Simulation summary

r2SCAN+rVV10 predicts that Cs3La2SmS6 (C2/m) has a hole effective mass along [100] of 1.2 m₀, a m*_h,b of 1.2 m₀ and an out-of-plane hole effective mass (⊥ ab) of 3.0 m₀.

r²SCAN gives KInP2O7 (P21/c) a hole mass 2° off the c-axis of 2.9 m₀ and a m*_h,b of 4.2 m₀.

r²SCAN predicts that Cs2CeF6 (P-3m1) has a valence-band hole effective mass within the ab plane of 8.8 m₀ and a m_h* along c of 7.0 m₀.

r2SCAN+rVV10 predicts that C5H12F5N2P (Cc) has a m*_h,b of 5.4 m₀, a hole eff. mass (18° from [101]) of 6.8 m₀ and a hole eff. mass (12° from [10−1]) of 13 m₀.

r2SCAN+U+rVV10 gives VCl3·6H2O (P21/c) a valence-band hole effective mass at an angle of 8° to the reciprocal axis a* of 8.0 m₀, a hole mass 8° off the c-axis of 12 m₀ and a m*_h,b of 19 m₀.

r²SCAN predicts that Ca2InRh3O8 (R3m) has a valence-band hole effective mass within the ab plane of 3.7 m₀ and a m_h* along c of 7.6 m₀.

r²SCAN predicts that HfV(PO4)3 (R3c) has a valence-band hole effective mass within the ab plane of 6.6 m₀ and a m_h* along c of 5.1 m₀.

r2SCAN+rVV10 gives Li2Pd(OH)6 (P-3) a valence-band hole effective mass within the ab plane of 5.3 m₀ and a m_h* along c of 2.1 m₀.

r2SCAN+rVV10 gives KOsCl2F6 (Pmmn) a m_h* along c of 9.0 m₀.

r2SCAN+rVV10 gives K2Nb3Br9 (C2/m) a valence-band hole effective mass at an angle of 19° to the reciprocal axis a* of 3.7 m₀, a m*_h,b of 5.2 m₀ and a hole mass 19° off the c-axis of 13 m₀.

r2SCAN+rVV10 predicts that Na2AuBi (Cmcm) has a m_h* along c of 0.086 m₀, a m*_h,b of 1.2 m₀ and a hole effective mass along [100] of 8.6 m₀.

r2SCAN+U predicts that NaGdCoWO6 (P21) has a hole mass 14° off the c-axis of 2.9 m₀, a m*_h,b of 7.0 m₀ and a valence-band hole effective mass at an angle of 14° to the reciprocal axis a* of 12 m₀.

r2SCAN+U+rVV10 gives RbMnPdCl6 (Cm) a m*_h,b of 0.30 m₀, an effective hole mass along a direction tilted 2° from the normal to the a–b plane of 14 m₀ and a valence-band hole effective mass at an angle of 2° to a of 32 m₀.

r2SCAN+U gives AgMgCo2F8 (Amm2) a m*_h,b of 1.3 m₀, a m_h* along c of 16 m₀ and a hole effective mass along [100] of 28 m₀.

r²SCAN predicts that V9Se8 (P1) has an effective hole mass along a direction tilted 36° from the normal to the a–b plane of 1.5 m₀, a valence-band hole effective mass at an angle of 49° to the reciprocal axis a* of 4.5 m₀ and a valence-band hole effective mass at an angle of 32° to a of 16 m₀.

r2SCAN+U gives CoRh2GeO6 (R3) a valence-band hole effective mass within the ab plane of 7.0 m₀ and a m_h* along c of 4.0 m₀.

r²SCAN predicts that Ca3P6O6N8 (P-3) has a valence-band hole effective mass within the ab plane of 1.1 m₀ and a m_h* along c of 48 m₀.

r2SCAN+rVV10 gives CsKCeS3 (C2/c) a hole mass 5° off the c-axis of 1.3 m₀, a valence-band hole effective mass at an angle of 5° to the reciprocal axis a* of 3.8 m₀ and a m*_h,b of 8.7 m₀.

r2SCAN+rVV10 gives PaSBr3 (C2/m) a valence-band hole effective mass at an angle of 2° to a of 1.1 m₀, a m*_h,b of 2.4 m₀ and an effective hole mass along a direction tilted 2° from the normal to the a–b plane of 10 m₀.

r²SCAN predicts that Eu(OH)3 (P63/m) has a valence-band hole effective mass within the ab plane of 6.3 m₀ and a m_h* along c of 2.5 m₀.

r2SCAN+rVV10 predicts that C9H8BrNO2 (P-1) has a hole eff. mass (14° from [10−1]) of 0.83 m₀, a hole mass m_h at 12° off the b-axis of 2.8 m₀ and a hole eff. mass (25° from [111]) of 22 m₀.

r2SCAN+rVV10 predicts that C24H16Cl2CuN2O4 (P-1) has an effective mass of holes in the [1−10] direction of 17 m₀.

r2SCAN+U predicts that Co3Mn3V2O16 (P1) has a hole eff. mass (2° from [1−10]) of 5.4 m₀, a hole eff. mass (20° from [111]) of 8.3 m₀ and a hole eff. mass (17° from [10−1]) of 24 m₀.

r²SCAN predicts that UP2O8Cl (C2/m) has a hole mass 9° off the c-axis of 37 m₀.